Calculated properties

F-43m AlAs(111)B on F-43m AlP(111)A, fit 4 by r²SCAN+rVV10 with HSE06 band edges (remark: not checked against measurements) → barrier height for holes going from AlAs to AlP 0.71 eV, barrier height for electrons going from AlP to AlAs 0.42 eV
perovskite KMgH3 (110)/tetragonal CuGaSe2 (110) stack by r²SCAN+rVV10 with HSE06 band edges → barrier height for holes going from KMgH3 to CuGaSe2 -2.17 eV, barrier height for electrons going from CuGaSe2 to KMgH3 0.0798 eV
cubic HfO2 (111)/chalcopyrite AgGaTe2 (101) stack by r²SCAN+rVV10 with HSE06 band edges → barrier height for holes going from HfO2 to AgGaTe2 -3.15 eV, barrier height for electrons going from AgGaTe2 to HfO2 1.23 eV
fluorite CaF2 (111)/rhombohedral GeSb2Te4 (0001) stack by r²SCAN+rVV10 with HSE06 band edges → barrier height for holes going from CaF2 to GeSb2Te4 -5.53 eV
cubic HfO2 (110)/rhombohedral RhF3 (10-14) stack by r²SCAN+rVV10 with HSE06 band edges → barrier height for holes going from HfO2 to RhF3 -0.0112 eV, barrier height for electrons going from RhF3 to HfO2 2.22 eV
cubic RbF (100)/monoclinic Al2O3 (100) stack by r²SCAN+rVV10 with HSE06 band edges → barrier height for holes going from RbF to Al2O3 -2.26 eV, barrier height for electrons going from Al2O3 to RbF -1.16 eV
cubic NaBr (100)/orthorhombic CsPbBr3 (010) stack by r²SCAN+rVV10 with HSE06 band edges → barrier height for holes going from NaBr to CsPbBr3 -1.50 eV, barrier height for electrons going from CsPbBr3 to NaBr 2.17 eV
P63/mmc WSe2(0001) on P-4m2 Si3Ge(110) [diamond structure (100)] by r²SCAN+rVV10 with HSE06 band edges → barrier height for holes going from WSe2 to Si3Ge -0.46 eV, barrier height for electrons going from Si3Ge to WSe2 0.13 eV
tetragonal HgCdTe2 (001) [zincblende (100)]/cubic BaZrO3 (100) stack by r²SCAN+rVV10 with HSE06 band edges → barrier height for holes going from HgCdTe2 to BaZrO3 1.95 eV, barrier height for electrons going from BaZrO3 to HgCdTe2 -2.29 eV
X1-La2SiO5 (010)/cubic BAs (110) stack by r²SCAN+rVV10 with HSE06 band edges → barrier height for holes going from La2SiO5 to BAs -2.84 eV, barrier height for electrons going from BAs to La2SiO5 1.65 eV
orthorhombic Sb2Se3 (100)/cubic CaSe (100) stack by r²SCAN+rVV10 with HSE06 band edges → barrier height for holes going from Sb2Se3 to CaSe -0.343 eV, barrier height for electrons going from CaSe to Sb2Se3 -1.85 eV
cubic LiCl (100)/HfO2 (001) (Pbca) stack, coincidence cell 2 by r²SCAN+rVV10 with HSE06 band edges → barrier height for holes going from LiCl to HfO2 0.0159 eV, barrier height for electrons going from HfO2 to LiCl 1.90 eV
orthorhombic AlInN2 (010) [wurtzite (10-10)]/cubic RbBr (100) stack by r²SCAN+rVV10 with HSE06 band edges → barrier height for holes going from AlInN2 to RbBr 1.75 eV, barrier height for electrons going from RbBr to AlInN2 -1.09 eV
monoclinic PrCuS2 (001)/GaSe (0001) (P6_3/mmc) stack by r²SCAN+rVV10 with HSE06 band edges (remark: 4f levels left out) → barrier height for holes going from PrCuS2 to GaSe -0.140 eV, barrier height for electrons going from GaSe to PrCuS2 0.123 eV
F-43m SiGe(110) on F-43m AlP(110) by HSE (remark: not checked against measurements) → barrier height for holes going from SiGe to AlP 1.55 eV
cubic NbRuSb (110)/trigonal B2O3 (01-11) stack by r²SCAN+rVV10 with HSE06 band edges → barrier height for holes going from NbRuSb to B2O3 4.51 eV, barrier height for electrons going from B2O3 to NbRuSb -3.01 eV
chalcopyrite MgGeP2 (100)/tetragonal Si3Ge (110) [diamond structure (100)] stack, coincidence cell 3 by r²SCAN+rVV10 with dielectric-dependent hybrid r²SCAN band edges (remark: not checked against measurements) → barrier height for holes going from MgGeP2 to Si3Ge -0.73 eV, barrier height for electrons going from Si3Ge to MgGeP2 0.74 eV
antifluorite K2S (111)/rhombohedral AgScO2 (01-12) stack by r²SCAN+rVV10 with HSE06 band edges → barrier height for holes going from K2S to AgScO2 0.581 eV, barrier height for electrons going from AgScO2 to K2S 0.414 eV
trigonal CaMg2As2 (0001)/orthorhombic BaZnOS (001) stack by r²SCAN+rVV10 with HSE06 band edges → barrier height for holes going from CaMg2As2 to BaZnOS 0.240 eV, barrier height for electrons going from BaZnOS to CaMg2As2 -1.30 eV
I-42d ZnSnAs2(100) on P-4m2 AlGaAs2(001) [zincblende (100)], fit 4 by r²SCAN+rVV10 with dielectric-dependent hybrid r²SCAN band edges (remark: not checked against measurements) → barrier height for holes going from ZnSnAs2 to AlGaAs2 0.44 eV, barrier height for electrons going from AlGaAs2 to ZnSnAs2 -0.79 eV
hexagonal MoTe2 (0001)/cubic CsF (100) stack by r²SCAN+rVV10 with HSE06 band edges → barrier height for holes going from MoTe2 to CsF 2.00 eV, barrier height for electrons going from CsF to MoTe2 -4.13 eV
Pnma GeS(100) on R-3m CuAlO2(01-12) by r²SCAN+rVV10 with HSE06 band edges → barrier height for holes going from GeS to CuAlO2 0.691 eV, barrier height for electrons going from CuAlO2 to GeS -1.12 eV
tetragonal Rb2HgO2 (101)/orthorhombic CsS (101) stack by r²SCAN+rVV10 with HSE06 band edges → barrier height for holes going from Rb2HgO2 to CsS -0.949 eV, barrier height for electrons going from CsS to Rb2HgO2 -0.259 eV
monoclinic Lu2WO6 (100)/kesterite Cu2ZnSnS4 (100) stack by r²SCAN+rVV10 with HSE06 band edges → barrier height for holes going from Lu2WO6 to Cu2ZnSnS4 -1.49 eV, barrier height for electrons going from Cu2ZnSnS4 to Lu2WO6 1.92 eV